SevenNet-l3i5 (machine-learned potential) run on tetragonal BaAl2HfO6 [P4/mmm] finished: volume of the unit cell (Z = 1) = 106.3 Å³, volume per atom = 10.63 Å³
AM05 run on rhombohedral Li2CdSnBr6 [R3] finished: volume of the conventional unit cell (hexagonal axes, Z = 3) = 832.4 Å³, volume per atom = 27.75 Å³
DFT-PBEsol run on MoW3 [Fm-3m] finished: cell volume = 250.0 Å³, number of atoms in the cell = 16
DFT-r2SCAN run on orthorhombic VNi3 [Pmmn] finished: cell volume = 86.87 Å³, number of formula units Z = 2, volume per atom = 10.86 Å³
PBE+U run on monoclinic TlMnPO4 [P21/c] finished: unit-cell volume (28 atoms) = 444.4 Å³
r²SCAN+rVV10 run on orthorhombic NiYSe [Amm2] finished: unit-cell volume = 107.1 Å³, number of formula units Z = 2
DFT-r2SCAN run on orthorhombic Ta2WGe6 [C222] finished: unit-cell volume = 282.9 Å³, number of atoms in the cell = 18
DFT-PBEsol run on GeSi3 [Fmm2] finished: unit cell volume (16 atoms) = 356.3 Å³
DFT-PBEsol run on trigonal In3AlP4 [P3m1] finished: cell volume = 192.7 Å³, number of formula units Z = 1
HISS+SOC run on tetragonal ZrHfAg [P4/nmm] finished: cell volume V (Z = 2) = 128.5 Å³
PET-OMat-S (machine-learned potential) run on Ni3B [I-42m] finished: unit cell volume (32 atoms) = 296.7 Å³
DFT-r2SCAN run on monoclinic HgAsOSe [C2] (remark: doubtful: it relaxed to a cell whose proportions differ from the given one's by over 8%) finished: volume of the unit cell = 372.2 Å³, number of formula units Z = 4
DFT-PBEsol run on rhombohedral Pb4SnS2Te3 [R-3m] finished: unit cell volume (hexagonal axes) = 886.7 Å³, number of formula units Z = 3
DFT-PBEsol run on tetragonal YRhAs [I41md] finished: unit cell volume = 233.3 Å³, number of formula units Z = 4
DFT-r2SCAN run on tetragonal K2ICl [P4/mmm] finished: unit cell volume = 154.9 Å³, number of formula units Z = 1
DFT-r2SCAN run on Ca2Ir [I4/mcm] finished: unit cell volume = 301.8 Å³, number of formula units Z = 4, volume per atom = 25.15 Å³
DFT (LDA) run on orthorhombic Cs3RbOI2 [Immm] finished: unit cell volume = 571.1 Å³, number of formula units Z = 2
r²SCAN+rVV10 run on rhombohedral RbGdO2 [R-3m] finished: unit cell volume (hexagonal axes, 12 atoms) = 209.5 Å³
DFT-r2SCAN run on tetragonal SrIr2Si2 [I4/mmm] finished: unit cell volume = 178.5 Å³, number of formula units Z = 2
DFT-HSE06 run on trigonal Zn2GaO2N [P3m1] finished: conventional cell volume = 70.26 Å³, number of formula units Z = 1
DFT-r2SCAN run on orthorhombic lithium peroxide [Pbca] finished: cell volume = 139.8 Å³, number of atoms in the cell = 16
DFT-r2SCAN run on rhombohedral LuZn8Co15S32 [R3m] finished: unit cell volume (hexagonal axes, Z = 3) = 2715 Å³
DFT-PBEsol run on rock-salt AgCl [Fm-3m] finished: volume of the conventional unit cell (Z = 4) = 161.4 Å³
vdW-DF-C09 run on CdHgSTe [P3m1] finished: volume of the unit cell (4 atoms) = 119.8 Å³
DFT-r2SCAN run on cubic MoTc2Ge [Fm-3m] finished: unit cell volume (Z = 4) = 230.6 Å³, volume per atom = 14.41 Å³
r²SCAN+rVV10 run on rhombohedral Sr3B2Se6 [R-3c] finished: conventional cell volume (hexagonal axes, 66 atoms) = 1746 Å³
r²SCAN+U+rVV10 run on cubic Cs2TlMoCl6 [Fm-3m] finished: unit cell volume (Z = 4) = 1287 Å³
DFT-r2SCAN run on rhombohedral Zr2AuGa3 [R-3m] finished: cell volume (hexagonal axes, 18 atoms) = 313.7 Å³
r²SCAN+rVV10 run on rhombohedral YSnAs2 [R-3m] finished: volume of the conventional unit cell (hexagonal axes) = 292.3 Å³, number of formula units Z = 3
DFT-PBEsol run on rhombohedral V2WMo2 [R-3m] finished: unit cell volume (hexagonal axes) = 215.8 Å³, number of formula units Z = 3
DFT-r2SCAN run on tetragonal lanthanum oxyfluoride [P42/mmc] finished: cell volume (Z = 4) = 190.1 Å³
DFT-PBE run on rhombohedral ordered Sn0.25Si0.75 [R3m] finished: cell volume V (hexagonal axes, 12 atoms) = 289.6 Å³, volume per atom = 24.13 Å³